Simulation summary

GGA-PBEsol predicts that Ta₂WTi₂ (space group #107) has a cell volume (10 atoms) of 166.2 Å³.